Task: estimate the PBEsol result for HfRhPdCu in Pmmm.
Answer: softest optical mode frequency at q = 0 (negative if unstable) 124.3 cm-1, coefficient of linear expansion at 300 K averaged over the three principal axes 9.207 10⁻⁶/K, Grüneisen parameter at 300 K 2.052, heat capacity at 300 K under constant pressure 97.16 J/(mol K) and entropy at 298.15 K 137.04 J/(mol K)

Task: estimate the r2SCAN result for MnPd6Au3 in Pbam.
Answer: E_above_hull 46 meV/atom, cohesive energy per atom 3.99 eV atom⁻¹, electronic DOS g(E_F) 0.54 per eV per atom, band value of the electronic specific heat coefficient 12.8 mJ/(mol K²), density 13.57 g cm⁻³ and formation energy with SOC -0.183 eV atom⁻¹

Q: What does PBEsol give for AuGaS2 in R-3m?
A: The heat capacity at 300 K under constant pressure is 90.68 J/(mol K), the entropy at 298.15 K is 137.80 J/(mol K) and the static refractive index n(0) averaged over directions is 3.081.

Q: What does r2SCAN+rVV10 give for Bi2La3Se in Immm?
A: The E_above_hull is 19 meV/atom, the cohesive energy per atom is 5.02 eV atom⁻¹, the electronic DOS g(E_F) is 0.36 per eV per atom, the band value of the electronic specific heat coefficient is 5.10 mJ/(mol K²), the density is 7.52 g cm⁻³ and the formation energy with SOC is -1.600 eV atom⁻¹.

Task: estimate the r2SCAN, harmonic result for CdHgSSe in R3m.
Answer: ratio of upper to lower edge energy of the lowest-energy phonon gap with the r2SCAN meta-GGA (taken as 1 if gapless) 1.05, ZPVE (r²SCAN) 24.6 meV/atom and entropy of lattice vibrations at 298 K at the r2SCAN level 178.0 J/(mol K)

In the lab, BaO (Fm-3m) shows a standard entropy of 70.2 J/(mol K) (298 K).
Task: estimate the r2SCAN result for rock-salt BaO in Fm-3m.
Answer: entropy of lattice vibrations at 50 K 9.6 J/(mol K), entropy of lattice vibrations at 100 K 27.2 J/(mol K), entropy of lattice vibrations at 200 K 54.4 J/(mol K), entropy of lattice vibrations at 298 K 72.6 J/(mol K), entropy of lattice vibrations at 600 K 106.4 J/(mol K) and entropy of lattice vibrations at 1000 K 131.6 J/(mol K)

Measurements on Ba2O4Ti (P21/c) find a density of 5.3 g/cm³ (pycnometric) and a heat capacity of 145.59 J/(mol K) (298 K).
Q: What does r2SCAN give for monoclinic Ba2O4Ti?
A: The density at 300 K is 5.09 g cm⁻³, the static-lattice bulk modulus is 69 GPa, the bulk modulus K at T = 0 K is 68 GPa, the bulk modulus K at T = 300 K is 66 GPa, the constant-pressure heat capacity at 300 K is 145.6 J/(mol K) and the specific heat c at T = 300 K is 0.377 J/g·K.

Q: What does r2SCAN give for B2MnRu5Sc2 in P4/mbm?
A: The E_above_hull is 0.0 meV/atom, the cohesive energy per atom is 6.04 eV atom⁻¹, the electronic DOS g(E_F) is 0.64 per eV per atom, the band value of the electronic specific heat coefficient is 15.1 mJ/(mol K²) and the density is 8.58 g cm⁻³.

Task: estimate the r2SCAN result for Al2GeSnSr3 in Imm2.
Answer: E_above_hull 11 meV/atom, cohesive energy per atom 3.41 eV atom⁻¹, electronic DOS g(E_F) 0.28 per eV per atom, band value of the electronic specific heat coefficient 4.62 mJ/(mol K²), density 4.00 g cm⁻³ and formation energy with SOC -0.599 eV atom⁻¹

Q: What does r2SCAN give for As4CuNi3Sr2 in P-4m2?
A: The E_above_hull is 15 meV/atom, the cohesive energy per atom is 3.98 eV atom⁻¹, the electronic DOS g(E_F) is 0.44 per eV per atom, the band value of the electronic specific heat coefficient is 10.4 mJ/(mol K²) and the density is 6.79 g cm⁻³.

Q: What does r2SCAN give for Bi2W3O10(TeO3)2 in C2/c?
A: The Cv (T = 50 K) is 99 J/(mol K), the Cv (T = 100 K) is 212 J/(mol K), the Cv (T = 200 K) is 359 J/(mol K), the Cv (T = 298 K) is 437 J/(mol K), the Cv (T = 600 K) is 529 J/(mol K) and the Cv (T = 1000 K) is 557 J/(mol K).

Q: What does r2SCAN give for CuDyPb in P63mc (remark: 4f levels left out)?
A: The E_above_hull is 27 meV/atom, the electronic DOS g(E_F) is 0.12 per eV per atom, the band value of the electronic specific heat coefficient is 0.87 mJ/(mol K²), the density is 10.81 g cm⁻³ and the formation energy with SOC is -0.519 eV atom⁻¹.

Task: estimate the r2SCAN result for Ca2O6PtRh in C2/m.
Answer: Cv (T = 50 K) 19 J/(mol K), Cv (T = 100 K) 67 J/(mol K), Cv (T = 200 K) 147 J/(mol K), Cv (T = 298 K) 190 J/(mol K), Cv (T = 600 K) 232 J/(mol K) and Cv (T = 1000 K) 243 J/(mol K)

Q: What does r2SCAN give for La2Pd3Si4Zn in P-4m2?
A: The E_above_hull is 20 meV/atom, the cohesive energy per atom is 4.89 eV atom⁻¹, the electronic DOS g(E_F) is 0.34 per eV per atom, the band value of the electronic specific heat coefficient is 8.0 mJ/(mol K²) and the density is 7.00 g cm⁻³.

Q: What does a learned potential, quasi-harmonic to first order, at constant pressure, without any electrons' part, on a structure that the potential relaxed and DFT didn't give for Ga2LaMg3 in C2/m?
A: The heat capacity at constant pressure at 300 K by a learned potential is 144.0 J/(mol K).

Q: What does r2SCAN give for BCl2KO3Zn2 in R32?
A: The density at 300 K is 2.63 g cm⁻³, the static-lattice bulk modulus is 27 GPa, the bulk modulus K at T = 0 K is 26 GPa, the bulk modulus K at T = 300 K is 26 GPa, the constant-pressure heat capacity at 300 K is 174.6 J/(mol K) and the specific heat c at T = 300 K is 0.583 J/g·K.

Q: What does PBEsol+DMFT give for a (100)-oriented CoP2RuSc surface in I-4m2 (5.7 Å thick layer)?
A: The Sommerfeld coefficient γ is 11.005 mJ/(mol K²).

Q: What does PBEsol+DMFT give for Co2PdPt in Pmmm?
A: The Sommerfeld coefficient γ is 116.16 mJ/(mol K²).

Q: What does PBEsol+DMFT give for NbTa5 in P-3m1?
A: The Sommerfeld coefficient γ is 19.098 mJ/(mol K²).

Task: estimate the PBEsol+DMFT result for Bi2CoLa4 in Cmmm.
Answer: Sommerfeld coefficient γ 13.321 mJ/(mol K²)

Task: estimate the r2SCAN result for EuFe2As2 in I4/mmm.
Answer: E_above_hull 0.0 meV/atom, cohesive energy per atom 4.10 eV atom⁻¹, electronic DOS g(E_F) 0.23 per eV per atom, band value of the electronic specific heat coefficient 2.70 mJ/(mol K²) and density 7.19 g cm⁻³

Q: What does r2SCAN give for O5PRu in C2/c?
A: The Cv (T = 50 K) is 12.6 J/(mol K), the Cv (T = 100 K) is 39.9 J/(mol K), the Cv (T = 200 K) is 86.1 J/(mol K), the Cv (T = 298 K) is 114.1 J/(mol K), the Cv (T = 600 K) is 151.9 J/(mol K) and the Cv (T = 1000 K) is 165.2 J/(mol K).

Q: What does r2SCAN give for BiO6PZn2 in Pnma?
A: The Cv (T = 50 K) is 39 J/(mol K), the Cv (T = 100 K) is 88 J/(mol K), the Cv (T = 200 K) is 150 J/(mol K), the Cv (T = 298 K) is 184 J/(mol K), the Cv (T = 600 K) is 226 J/(mol K) and the Cv (T = 1000 K) is 240 J/(mol K).

Q: What does r2SCAN give for Zr3CoNi2Al3 in P-62m?
A: The E_above_hull is 29 meV/atom, the cohesive energy per atom is 5.26 eV atom⁻¹, the electronic DOS g(E_F) is 0.64 per eV per atom, the band value of the electronic specific heat coefficient is 13.50 mJ/(mol K²) and the density is 6.21 g cm⁻³.

Task: estimate the r2SCAN result for chalcopyrite ZnSnN2 in I-42d.
Answer: entropy of lattice vibrations at 50 K 5.6 J/(mol K), entropy of lattice vibrations at 100 K 22.4 J/(mol K), entropy of lattice vibrations at 200 K 54.4 J/(mol K), entropy of lattice vibrations at 298 K 81.6 J/(mol K), entropy of lattice vibrations at 600 K 141.2 J/(mol K) and entropy of lattice vibrations at 1000 K 189.6 J/(mol K)

Q: What does r2SCAN give for CaMg2P2 in P-3m1?
A: The entropy at 298.15 K is 123.50 J/(mol K).

Experimentally, InBi (P4/nmm) has a linear thermal expansion coefficient of -86 10⁻⁶/K (along c, 300 K). Experimentally, InBi (B10 tetragonal, P4/nmm) has a Grüneisen parameter of 0.6 (298 K, approximate value).
Q: What does r2SCAN give for InBi in F-43m?
A: The coefficient of linear expansion at 300 K averaged over the three principal axes is 4.424 10⁻⁶/K, the Grüneisen parameter at 300 K is 0.457, the heat capacity at 300 K under constant pressure is 49.04 J/(mol K) and the entropy at 298.15 K is 100.90 J/(mol K).

Q: What does PET-OMAD-S (machine-learned potential) give for S3SeSi2 in C2?
A: The coefficient of linear expansion at 300 K averaged over the three principal axes is 18.11 10⁻⁶/K, the Grüneisen parameter at 300 K is 0.821, the heat capacity at 300 K under constant pressure is 127.50 J/(mol K) and the entropy at 298.15 K is 160.44 J/(mol K).

Q: What does r2SCAN give for LaMg2MnN4 in Pmn21?
A: The Cv (T = 50 K) is 21.6 J/(mol K), the Cv (T = 100 K) is 56.0 J/(mol K), the Cv (T = 200 K) is 116.0 J/(mol K), the Cv (T = 298 K) is 149.6 J/(mol K), the Cv (T = 600 K) is 184.0 J/(mol K) and the Cv (T = 1000 K) is 193.6 J/(mol K).

Task: estimate the r2SCAN result for BiPd2Zn in P4/mmm.
Answer: E_above_hull 134 meV/atom, cohesive energy per atom 3.30 eV atom⁻¹, electronic DOS g(E_F) 0.35 per eV per atom, band value of the electronic specific heat coefficient 3.36 mJ/(mol K²), density 11.48 g cm⁻³ and formation energy with SOC -0.274 eV atom⁻¹

Q: What does r2SCAN give for B4CrSm in Pbam?
A: The E_above_hull is 0.0 meV/atom, the electronic DOS g(E_F) is 0.05 per eV per atom, the band value of the electronic specific heat coefficient is 0.72 mJ/(mol K²), the density is 6.64 g cm⁻³ and the net magnetic moment excluding 4f moments is 0.00 μB per formula unit.

Q: What does r2SCAN give for InScZn2 in Amm2?
A: The E_above_hull is 77 meV/atom, the cohesive energy per atom is 2.65 eV atom⁻¹, the electronic DOS g(E_F) is 0.35 per eV per atom, the band value of the electronic specific heat coefficient is 3.24 mJ/(mol K²) and the density is 6.56 g cm⁻³.